DFT results

Q: What does PBEsol give for L12 TiNi3 in Pm-3m?
A: The frequency of the lowest Γ-point optical mode (negative values denote imaginary frequencies) is 206.4 cm^-1, the electron-phonon coupling parameter is 0.093 and the electronic mean free path at T = 300 K is 35.16 nm.

Task: estimate the r2SCAN result for Co3IrAl4 in P4/mmm.
Answer: unsigned on-site spin magnetic moment (Co, w/ SOC) 0.59 Bohr magnetons and total spin mag. moment incl. SO coupling 0.35 μB per formula unit

Task: estimate the r2SCAN result for tetragonal AuPd₅Mg₂ in I4/mmm.
Answer: free-carrier plasma energy without interband screening 5.29 eV, lowest unscreened intraband plasma energy over electric-field directions 5.23 eV, negative of the ratio of the real to the imaginary part of the permittivity at 633 nm 0.28, solar-weighted absorptance of an optically thick sample 34 %, daylight transmittance of a 10 nm film 26 % and spectral width of the hyperbolic regime 0.00 eV

Task: estimate the DD-RSH-CAM result for an Al dopant on a Be site (Al(Be)) in orthorhombic BeCdS₂ in Pna2₁.
Answer: transition level (+/−) above E_v 3.92 eV and transition level (+/−) below E_c 0.23 eV